Calculated properties

- SrTiO3 (P63/mmc): r²SCAN unit cell volume 369.9 Å³, number of atoms in the cell 30
- Rb4Te4Zr (P4_2/nmc): HSE06 unit cell volume 853.2 Å³, number of formula units Z 2, volume per atom 47.40 Å³
- ordered In1.5Al0.5O3 (Cm): PBEsol unit cell volume (20 atoms) 247.3 Å³, volume per atom 12.37 Å³
- Ag3Bi2Cu3 (Pmm2): PET-OMat-S (machine-learned potential) volume of the unit cell (8 atoms) 152.2 Å³
- Al7As16CdGa7Pb (C2): r²SCAN unit cell volume 1510 Å³, number of formula units Z 2
- FeMnSe2 (Cm): r2SCAN+rVV10 cell volume 186.5 Å³, number of formula units Z 2
- S3SbY (P2_1/m): PBEsol unit cell volume (10 atoms) 222.9 Å³, volume per atom 22.29 Å³
- rock-salt RbF (Fm-3m): PBE conventional cell volume 189.3 Å³, number of atoms in the cell 8
- NbW (Cmme): PBEsol volume of the conventional unit cell (8 atoms) 131.7 Å³
- Bi2Cl3Cs3I6 (P-3m1): PBEsol volume of the unit cell (14 atoms) 576.2 Å³
- F6GeLiNa (P321): r2SCANh unit-cell volume (27 atoms) 314.6 Å³, volume per atom 11.65 Å³
- Cl2IU (Cmcm): r2SCAN+rVV10 unit cell volume (Z = 4) 448.3 Å³
- BaAuSn (P-6m2): HSE06 volume of the unit cell (3 atoms) 91.72 Å³
- BrClGa2O6 (R3m): MACE-MPA-0 (machine-learned potential) (remark: doubtful: it relaxed to a cell whose proportions differ from the given one's by over 8%) cell volume V (hexagonal axes) 574.1 Å³, number of formula units Z 3
- hcp Mg (P6_3/mmc): PET-OMAD-S (machine-learned potential) unit-cell volume 44.83 Å³, number of atoms in the cell 2
- O6Pb2TiZr (R3m): PBEsol volume of the conventional unit cell (hexagonal axes, 30 atoms) 399.5 Å³